Calculated properties

| Formula | Space group | Case | Theory | Result |
|---|---|---|---|---|
| Fe₂Co₃Ge (iron cobalt germanide) | P3̄m1, no. 164 | neutral Ge monovacancy, 36-atom host supercell | PBEsol+DMFT | largest long-lived d-shell local moment in the paramagnetic state 2.574 μB; maximum instantaneous local moment of a d shell 2.781 μB |
| Cs₂NaCrF₆ (cesium sodium chromium fluoride) | Fm3̄m, no. 225 | neutral Cr monovacancy, 40-atom host supercell | PBEsol+DMFT | largest long-lived d-shell local moment in the paramagnetic state 2.889 μB; maximum instantaneous local moment of a d shell 3.029 μB |
| Ti₂Se (titanium selenide) | P6₃/mmc, no. 194 | - | PBEsol+DMFT | largest long-lived d-shell local moment in the paramagnetic state 0.132 μB; maximum instantaneous local moment of a d shell 1.631 μB; m*/m_band 1.216 |
| Fe₈Co₄PbGe₃ (iron cobalt lead germanide) | P4̄3m, no. 215 | - | PBEsol+DMFT | largest long-lived d-shell local moment in the paramagnetic state 2.528 μB; maximum instantaneous local moment of a d shell 2.729 μB |
| MgNiN | P42/mmc | Sn substituting for Mg, 1 in 8 | PBEsol+DMFT | largest long-lived d-shell local moment in the paramagnetic state 0.207 μB; maximum instantaneous local moment of a d shell 1.023 μB |
| TiReSeTe3 | P3m1 | - | PBEsol+DMFT | largest long-lived d-shell local moment in the paramagnetic state 0.139 μB; maximum instantaneous local moment of a d shell 1.559 μB; m*/m_band 1.062 |
| NbPtSi (niobium platinum silicide) | P6₃mc, no. 186 | in the HfPtSi lattice | PBEsol+DMFT | largest long-lived d-shell local moment in the paramagnetic state 0.350 μB; maximum instantaneous local moment of a d shell 1.796 μB; m*/m_band 1.228 |
| Ta-Co-Al compound Ta₄CoAl₃ | Cm, no. 8 | - | PBEsol+DMFT | largest long-lived d-shell local moment in the paramagnetic state 0.604 μB; maximum instantaneous local moment of a d shell 1.559 μB; m*/m_band 1.339 |
| Mo-Pt compound MoPt | Amm2, no. 38 | - | PBEsol+DMFT | largest long-lived d-shell local moment in the paramagnetic state 0.123 μB; maximum instantaneous local moment of a d shell 1.781 μB; m*/m_band 1.096 |
| KCrO2 | Cmcm | - | PBEsol+DMFT | largest long-lived d-shell local moment in the paramagnetic state 2.936 μB; maximum instantaneous local moment of a d shell 3.072 μB |
| Co₄CuSe₈ (cobalt copper selenide) | F4̄3m, no. 216 | - | PBEsol+DMFT | largest long-lived d-shell local moment in the paramagnetic state 0.098 μB; maximum instantaneous local moment of a d shell 1.356 μB; m*/m_band 1.153 |
| Mn3Cu5 | P2/m | - | PBEsol+DMFT | largest long-lived d-shell local moment in the paramagnetic state 3.354 μB; maximum instantaneous local moment of a d shell 3.529 μB |